rev-vdW-DF2 gives S1 Se5 in P2/c, monoclinic a formation energy of 0.07 eV/atom.

DFT-r2SCAN gives the indium gallium aluminum antimonide InGa$_{2}$Al$_{2}$Sb$_{5}$ in C2, monoclinic a formation energy of -0.25 eV/atom.

DFT-r2SCAN predicts that the aluminum rhodium oxide AlRhO$_{3}$ in P6$_{3}$/mmc, hexagonal has a formation energy of -2.08 eV/atom.

DFT-r2SCAN gives B1 hafnium carbide a formation energy of -1.14 eV/atom. Experimentally, it has a formation enthalpy of -209.6 kJ/mol.

DFT-r2SCAN predicts that Y2MgCo4Zn in Pmm2 has a formation energy of -0.16 eV/atom.

DFT-PBE gives Cs2SrVI6 in P21/c a formation energy of -1.26 eV/atom.

DFT-r2SCAN gives TaVGe in P3m1 a formation energy of 0.11 eV/atom.

r²SCAN+rVV10 predicts that SrN (strontium mononitride) in P$\bar{6}$2m, hexagonal (non-spin-polarized) has a formation energy of -0.54 eV/atom.

DFT-r2SCAN predicts that LuHfNbO6 in P312 has a formation energy of -3.33 eV/atom.

DFT-PBE predicts that WRuRhAl intermetallic in P4mm, tetragonal (remark: doubtful: it includes the strain energy of another functional's geometry) has a formation energy of -0.45 eV/atom.

DFT-r2SCAN predicts that Br2 Eu1 H1 O1 in Pmmn, orthorhombic has a formation energy of -1.84 eV/atom.

DFT-PBE gives Nb$_{2}$CIn MAX phase a formation energy of -0.50 eV/atom.

DFT-r2SCAN predicts that Ge1 Na2 O4 Zn1 in I$\bar{4}$2m, tetragonal has a formation energy of -1.82 eV/atom.

r²SCANh predicts that S1 Se1 Sr2 in R$\bar{3}$m, rhombohedral has a formation energy of -2.45 eV/atom.

r²SCAN+U predicts that the barium copper chromium oxide Ba$_{4}$Cu$_{3}$CrO$_{8}$ in P4$_{2}$/mmc, tetragonal has a formation energy of -2.12 eV/atom.

DFT-r2SCAN gives the potassium niobium sulfide KNbS$_{2}$ in P6$_{3}$/mmc, hexagonal a formation energy of -1.40 eV/atom.

DFT-PBEsol gives MgZn3S4 in I-42m a formation energy of -0.96 eV/atom.

DFT-r2SCAN predicts that CuCl in Fm-3m has a formation energy of -0.41 eV/atom. Experiment gives CuCl (F-43m) a formation enthalpy of -137.2 kJ/mol, or -0.711 eV/atom.

DFT-r2SCAN gives Ti$_{2}$MnFe intermetallic in Fm$\bar{3}$m, cubic a formation energy of -0.15 eV/atom.

DFT-HSE06 predicts that the rubidium copper iron chloride Rb$_{2}$CuFeCl$_{6}$ in I4/mmm, tetragonal has a formation energy of -1.43 eV/atom.

DFT-r2SCAN predicts that Be2Os(CN)6 in Immm has a formation energy of -0.19 eV/atom.

r²SCANh predicts that spinel ZnGa2O4 in Fd-3m has a formation energy of -2.04 eV/atom.

DFT-r2SCAN predicts that ZnIn$_{2}$Se$_{4}$ (zinc indium selenide) in Amm2, orthorhombic has a formation energy of -0.72 eV/atom.

DFT-r2SCAN predicts that Ca3Pd13Sb2 in P4/mmm has a formation energy of -0.54 eV/atom.

r²SCAN+U gives Fe$_{2}$TiO$_{4}$ (iron orthotitanate) in C2/m, monoclinic a formation energy of -2.17 eV/atom. Measurements on Fe2TiO4 (ulvospinel, Fd-3m) find a formation enthalpy of -1497.4 kJ/mol (298.15 K).

r²SCAN+rVV10 predicts that the potassium tantalum bromide K$_{2}$Ta$_{3}$Br$_{9}$ in C2/m, monoclinic has a formation energy of -1.31 eV/atom.

MACE-MPA-0 (machine-learned potential) predicts that the zirconium titanium nitride ZrTi$_{3}$N$_{4}$ in Cmmm, orthorhombic has a formation energy of -1.72 eV/atom.

r²SCAN+rVV10 gives the cesium aluminum chloride CsAl$_{2}$Cl$_{7}$ in C2, monoclinic a formation energy of -2.00 eV/atom.

r²SCAN+rVV10 predicts that Br1 I4 Rb5 in P$\bar{6}$m2, hexagonal has a formation energy of -1.74 eV/atom.

DFT-r2SCAN predicts that TaV$_{2}$Os intermetallic in Fm$\bar{3}$m, cubic has a formation energy of -0.32 eV/atom.

DFT-r2SCAN gives Al5 K2 O16 Sb3 in P1, triclinic a formation energy of -2.48 eV/atom.

HSE06+D3 predicts that HgIBr (mercury(II) bromide iodide) in Cmc2$_{1}$, orthorhombic has a formation energy of -0.44 eV/atom.